First-principles data

formula	symmetry	case	functional	remark	result
LuY$_3$Ba$_4$O$_{10}$	#8	-	DFT-PBEsol	-	lowest optical phonon frequency at Γ (imaginary shown as negative) 62.84 1/cm; average high-frequency dielectric constant 4.080; polarization-averaged long-wavelength refractive index 2.020
Ti$_3$Mg$_2$O$_8$	#186	Nb$_{\mathrm{Ti}}$ defect	DD-RSH-CAM	further charges may be stable	E(+/0) - E$_{VBM}$ 4.40 eV
Rb2U3IrO12	R-3m	-	DFT-r2SCAN	-	n-type DOS effective mass 7.1 m_e; effective density of states in the conduction band at 300 K 4.8e+20 cm⁻³; energy separation to the next conduction band of the same spin 0.53 eV; hole eff. mass 2.2 m_e; hole DOS mass m$_{dh}$ 2.4 m_e; N$_v$ at 300 K 9.2e+19 cm⁻³
Sr4Sn4O11	P1	electrons	r2SCAN+SOC	-	maximum power factor divided by relaxation time at 300 K 14 ×10¹⁰ W/(m K² s); maximum power factor divided by relaxation time at 600 K 31 ×10¹⁰ W/(m K² s); maximum power factor divided by relaxation time at 900 K 39 ×10¹⁰ W/(m K² s)